Task: estimate the r²SCAN result for the Ti-Zn compound TiZn7 [Fm-3m, #225].
Answer: formation energy -0.06 eV/atom

Q: What does r2SCAN+rVV10 give for rubidium palladium oxide (Rb4PdO2) [R-3m, #166]?
A: The electron density of states mass is 1.0 m_e, the effective density of conduction states at 300 K is 2.6e+19 per cm³, the distance to the next conduction band is 2.17 eV, the hole mass is 16 m_e, the hole density of states mass is 21 m_e and the effective density of valence states at 300 K is 2.4e+21 per cm³.

Task: estimate the r²SCAN result for lanthanum iron cobalt arsenide (LaFeCoAs2) [I-4m2, #119].
Answer: field gradient Vzz (La) -1.34 ×10²¹ V/m², field gradient's asymmetry (La) 0.45, quadrupole coupling size (La) 6.66 MHz, highest NQR line (La) 1.40 MHz, field gradient Vzz (Fe) -3.63 ×10²¹ V/m² and field gradient's asymmetry (Fe) 0.87

Task: estimate the r²SCAN result for silver selenide (Ag3Se2) [C2/m, #12].
Answer: states at the Fermi level 0.61 per eV per atom

Task: estimate the r²SCAN result for UWB4 [Cmmm].
Answer: elastic constant (C11) 557 GPa, elastic constant (C12) 47.4 GPa, elastic constant (C13) 154 GPa, elastic constant (C22) 501 GPa, elastic constant (C23) 150 GPa and elastic constant (C33) 401 GPa

Task: estimate the r2SCAN+U result for copper tungsten oxide (Cu2WO4) [I41/amd, #141].
Answer: net magnetic moment 0.00 μB/atom

Q: What does r2SCAN+U give for NiCrV4O12 [P1]?
A: The magnetisation is 0.10 T.

Task: estimate the HISS result for scandium gold telluride (ScAuTe2) [R-3m, #166] (at the lattice parameters of ScInTe2) (remark: doubtful).
Answer: calculated smallest direct gap 1.135 eV